Simulation summary

| formula | space group | case | theory | remark | result |
|---|---|---|---|---|---|
| C3H4AgN3 | Pna21 | electrons | r2SCAN+SOC | - | S (300 K, doping 1e+18 cm⁻³) -537 μV K⁻¹; S (300 K, doping 1e+19 cm⁻³) -341 μV K⁻¹; S (300 K, doping 1e+20 cm⁻³) -166 μV K⁻¹; S (300 K, doping 1e+21 cm⁻³) -83 μV K⁻¹ |
| AgInMg$_{2}$S$_{4}$ | I$\bar{4}$2m | CB electrons | r2SCAN+SOC | - | S (300 K, doping 1e+18 cm⁻³) -313 μV K⁻¹; S (300 K, doping 1e+19 cm⁻³) -136 μV K⁻¹; S (300 K, doping 1e+20 cm⁻³) -37 μV K⁻¹ |
| O$_{7}$P$_{2}$Sn | P$\bar{1}$ | valence-band holes | HSE06+SOC | The holes are so heavy that they may hop rather than move in bands, which the calculation assumes | S (300 K, doping 1e+18 cm⁻³) 718 μV K⁻¹; S (300 K, doping 1e+19 cm⁻³) 520 μV K⁻¹; S (300 K, doping 1e+20 cm⁻³) 325 μV K⁻¹; S (300 K, doping 1e+21 cm⁻³) 149 μV K⁻¹ |
| Ge$_{2}$S$_{2}$Te | Cc | valence-band holes | r2SCAN+SOC | - | S (300 K, doping 1e+18 cm⁻³) 552 μV K⁻¹; S (300 K, doping 1e+19 cm⁻³) 356 μV K⁻¹; S (300 K, doping 1e+20 cm⁻³) 179 μV K⁻¹; S (300 K, doping 1e+21 cm⁻³) 65 μV K⁻¹ |
| AgInTe$_{2}$ | Pna2$_{1}$ | CB electrons | HSE06+SOC | - | S (300 K, doping 1e+18 cm⁻³) -190 μV K⁻¹; S (300 K, doping 1e+19 cm⁻³) -62 μV K⁻¹ |
| Ba$_{3}$MoO$_{6}$ | C2/m | CB electrons | r2SCAN+SOC | - | S (300 K, doping 1e+18 cm⁻³) -507 μV K⁻¹; S (300 K, doping 1e+19 cm⁻³) -312 μV K⁻¹; S (300 K, doping 1e+20 cm⁻³) -152 μV K⁻¹; S (300 K, doping 1e+21 cm⁻³) -65 μV K⁻¹ |
| CaF$_{6}$Zn$_{2}$ | C2/m | CB electrons | r2SCAN+SOC | - | S (300 K, doping 1e+18 cm⁻³) -418 μV K⁻¹; S (300 K, doping 1e+19 cm⁻³) -226 μV K⁻¹; S (300 K, doping 1e+20 cm⁻³) -76 μV K⁻¹ |
| Cu3PO4 | I-42m | electrons | HSE06+SOC | - | S (300 K, doping 1e+18 cm⁻³) -388 μV K⁻¹; S (300 K, doping 1e+19 cm⁻³) -198 μV K⁻¹; S (300 K, doping 1e+20 cm⁻³) -60 μV K⁻¹ |
| C3H11AlOSi | C2/c | electrons | r2SCAN+SOC | - | S (300 K, doping 1e+18 cm⁻³) -505 μV K⁻¹; S (300 K, doping 1e+19 cm⁻³) -309 μV K⁻¹; S (300 K, doping 1e+20 cm⁻³) -135 μV K⁻¹; S (300 K, doping 1e+21 cm⁻³) -26 μV K⁻¹ |
| F$_{2}$LiO$_{8}$Si$_{2}$Y$_{3}$ | C2/c | valence-band holes | HSE06+SOC | The holes are so heavy that they may hop rather than move in bands, which the calculation assumes | S (300 K, doping 1e+18 cm⁻³) 718 μV K⁻¹; S (300 K, doping 1e+19 cm⁻³) 519 μV K⁻¹; S (300 K, doping 1e+20 cm⁻³) 322 μV K⁻¹ |
| Be2TeSe | P-4m2 | electrons | r2SCAN+SOC | - | S (300 K, doping 1e+18 cm⁻³) -363 μV K⁻¹; S (300 K, doping 1e+19 cm⁻³) -178 μV K⁻¹; S (300 K, doping 1e+20 cm⁻³) -67 μV K⁻¹ |
| KMgSb | P4/nmm | CB electrons | HSE06+SOC | - | S (300 K, doping 1e+18 cm⁻³) -375 μV K⁻¹; S (300 K, doping 1e+19 cm⁻³) -188 μV K⁻¹; S (300 K, doping 1e+20 cm⁻³) -66 μV K⁻¹; S (300 K, doping 1e+21 cm⁻³) -45 μV K⁻¹ |